DFT results

Calculations on Rh4Fe3Sc (space group P4/mmm, #123) with r²SCAN yield a CIELAB lightness L* of 82, an a* coordinate in CIELAB color space of 0.00, a CIE 1976 b* coordinate of 2 and a CIELAB chroma C* of 2.